First-principles data

In3GaS3Se3 [R3], -3% biaxial strain in the (0001) plane, other dimensions held by r2SCAN meta-GGA -> lowest q = 0 optical phonon frequency ν_opt (minus sign if imaginary) 52.43 cm^-1
CsIn2NpI6 [R3] by r2SCAN+rVV10 -> net magnetization 0.097 T
Ti6IrPd [I4/mmm] by r2SCAN meta-GGA -> imaginary part of the interband dielectric function at 3 eV 18, imaginary part of the interband dielectric function at 5 eV 9.7
cubic LaTe(100)/trigonal HfS2(0001) contact by r2SCAN+rVV10 with HSE06 band edges (remark: this method failed a lab check: a barrier's change between two metals on one substrate) -> n-type Schottky barrier height 0.24 eV, p-type Schottky barrier height 1.61 eV
Pr2Co12P7 [P-6] by r2SCAN meta-GGA -> per-atom electron population of the occupied Pr(5d) states 2.7, centroid of the occupied Pr 5d PDOS (E_F = 0) -3.40 eV, per-atom electron population of the occupied Co(3d) states 7.9, centroid of the occupied Co 3d PDOS (E_F = 0) -2.25 eV, per-atom electron population of the occupied P(3p) states 3.7, centroid of the occupied P 3p PDOS (E_F = 0) -5.22 eV
tetragonal AlInAs2(001) [zincblende (100)]/tetragonal ZnGeAs2(100) stack, fit 3 by r2SCAN+rVV10 -> d_min across the interface 2.40 angstrom
LuMgTiH7 [P-1] by r2SCAN+rVV10 -> max. atomic moment 0.54 μ_B, net magnetization 0.03 T, abs((N_↑ − N_↓)/(N_↑ + N_↓)) at E_F 8 %
WPdNi [Cmcm] by DFT (PBEsol) -> lowest q = 0 optical phonon frequency ν_opt (minus sign if imaginary) 81.07 cm^-1